According to r²SCAN, Na2AgYF6 [P2_1/c, #14] has a V_zz at the Y nucleus of -5.34 ×10²¹ V/m² and a quadrupole asymmetry parameter for yttrium of 0.93. According to r²SCAN+rVV10, Ag4BrCl2F [Pmn2_1, #31] has a V_zz at the Br nucleus of -9.75 ×10²¹ V/m², a quadrupole asymmetry parameter for bromine of 0.13, a Br NQCC (absolute value) of 72.8 MHz, a highest nuclear quadrupole resonance frequency of bromine of 36.5 MHz, a V_zz at the Cl nucleus of 6.94 ×10²¹ V/m² and a quadrupole asymmetry parameter for chlorine of 0.89. According to r²SCAN, Sr3CaNi [P2_1/m, #11] has a V_zz at the Ca nucleus of 0.19 ×10²¹ V/m², a quadrupole asymmetry parameter for calcium of 0.28, a Ca NQCC (absolute value) of 0.189 MHz, a highest nuclear quadrupole resonance frequency of calcium of 0.040 MHz, a V_zz at the Ni nucleus of -2.79 ×10²¹ V/m² and a quadrupole asymmetry parameter for nickel of 0.05. At the r²SCAN level, Na3AlP2 [Ibam, #72] shows a V_zz at the Al nucleus of -0.114 ×10²¹ V/m², a quadrupole asymmetry parameter for aluminum of 0.07, an Al NQCC (absolute value) of 0.405 MHz, a highest nuclear quadrupole resonance frequency of aluminum of 0.121 MHz, a V_zz at the P nucleus of -2.90 ×10²¹ V/m² and a quadrupole asymmetry parameter for phosphorus of 0.12. At the r²SCAN level, CaMoRuP2 [I-4m2] shows a V_zz at the P nucleus of 5.48 ×10²¹ V/m² and a quadrupole asymmetry parameter for phosphorus of 0.87. According to r²SCAN+rVV10, Ca2SnBr6 [P-31m, #162] has a V_zz at the Ca nucleus of 0.67 ×10²¹ V/m², a quadrupole asymmetry parameter for calcium of 0.00, a Ca NQCC (absolute value) of 0.660 MHz, a highest nuclear quadrupole resonance frequency of calcium of 0.141 MHz, a V_zz at the Sn nucleus of 2.30 ×10²¹ V/m² and a quadrupole asymmetry parameter for tin of 0.00. According to r²SCAN+rVV10, C9H12N2O [P21] has a V_zz at the O nucleus of -13.9 ×10²¹ V/m², a quadrupole asymmetry parameter for oxygen of 0.49, an O NQCC (absolute value) of 8.58 MHz and a highest nuclear quadrupole resonance frequency of oxygen of 2.47 MHz. At the r²SCAN level, TiTaInC [P-6m2, #187] shows a V_zz at the Ti nucleus of 1.97 ×10²¹ V/m², a quadrupole asymmetry parameter for titanium of 0.00, a Ti NQCC (absolute value) of 11.8 MHz, a highest nuclear quadrupole resonance frequency of titanium of 2.52 MHz, a V_zz at the Ta nucleus of 12.9 ×10²¹ V/m² and a quadrupole asymmetry parameter for tantalum of 0.00. According to r²SCAN, Rb2Lu2(Te4O10)(TeO3)2 [P-1, #2] has a V_zz at the Rb nucleus of 3.33 ×10²¹ V/m², a quadrupole asymmetry parameter for rubidium of 0.95, a Rb NQCC (absolute value) of 10.8 MHz and a highest nuclear quadrupole resonance frequency of rubidium of 6.14 MHz. At the r²SCAN level, SrCdGe [Pnma] shows a V_zz at the Sr nucleus of 1.98 ×10²¹ V/m², a quadrupole asymmetry parameter for strontium of 0.43, a Sr NQCC (absolute value) of 14.6 MHz, a highest nuclear quadrupole resonance frequency of strontium of 2.40 MHz, a V_zz at the Cd nucleus of 4.00 ×10²¹ V/m² and a quadrupole asymmetry parameter for cadmium of 0.20. At the r²SCAN level, Ti2TaCo3 [Imma, #74] shows a V_zz at the Ta nucleus of 2.77 ×10²¹ V/m², a quadrupole asymmetry parameter for tantalum of 0.87, a Ta NQCC (absolute value) of 212 MHz and a highest nuclear quadrupole resonance frequency of tantalum of 41.8 MHz. At the r²SCAN level, ZrRhPdGa [I-4m2, #119] shows a V_zz at the Pd nucleus of -2.08 ×10²¹ V/m², a quadrupole asymmetry parameter for palladium of 0.00, a Pd NQCC (absolute value) of 33.2 MHz, a highest nuclear quadrupole resonance frequency of palladium of 9.97 MHz, a V_zz at the Ga nucleus of 1.61 ×10²¹ V/m² and a quadrupole asymmetry parameter for gallium of 0.00.